{"compound": "La2Ni3", "space_group": "Cmce", "method": "MACE-MPA-0 (machine-learned potential)", "unit cell volume (Z = 4) [Å³]": 387.7}
{"compound": "In2Bi3Sb", "space_group": "P-6m2", "method": "PET-OMat-S (machine-learned potential)", "unit cell volume [Å³]": 188.8, "number of atoms in the cell": 6}
{"compound": "KAuSe", "space_group": "P4/nmm", "method": "MACE-MPA-0 (machine-learned potential)", "unit cell volume (Z = 2) [Å³]": 163.1}
{"compound": "KFe2O4", "space_group": "I-4", "method": "r2SCAN+U", "unit cell volume (Z = 2) [Å³]": 226.2}
{"compound": "NaAlV3O8", "space_group": "Cm", "method": "PBE+U", "unit cell volume [Å³]": 283.9, "number of formula units Z": 2}
{"compound": "alpha-ZnP2O6", "method": "r²SCAN", "unit cell volume (36 atoms) [Å³]": 409.0}
{"compound": "TaGaF6", "space_group": "Fm-3m", "method": "WC", "unit cell volume (32 atoms) [Å³]": 706.1, "volume per atom [Å³]": 22.07}
{"compound": "CaTiO3", "space_group": "Amm2", "method": "AM05", "unit cell volume (Z = 2) [Å³]": 115.0}
{"compound": "YAu2", "space_group": "I4/mmm", "method": "HSEsol", "unit cell volume (6 atoms) [Å³]": 121.2}
{"compound": "BaPb", "space_group": "Cmcm", "method": "AM05", "unit cell volume (Z = 4) [Å³]": 323.9}
{"compound": "CuAl2Ga3O8", "space_group": "R3m", "method": "HSE06", "unit cell volume (hexagonal axes) [Å³]": 414.9, "number of atoms in the cell": 42}
{"compound": "MnGe3O8", "space_group": "Cmmm", "method": "r²SCAN", "unit cell volume (Z = 2) [Å³]": 223.0}
{"compound": "Sc2Ga", "space_group": "I4/mmm", "method": "LDA", "unit cell volume [Å³]": 115.8, "number of formula units Z": 2, "volume per atom [Å³]": 19.31}
{"compound": "Nb4Rh", "space_group": "I4/m", "method": "PBEsol", "unit cell volume (10 atoms) [Å³]": 167.0}
{"compound": "Co2Al3", "space_group": "P-3m1", "method": "WC", "unit cell volume (Z = 1) [Å³]": 67.47}
{"compound": "Sc5Rh6Ga", "space_group": "Immm", "method": "PBEsol", "unit cell volume (Z = 2) [Å³]": 374.7}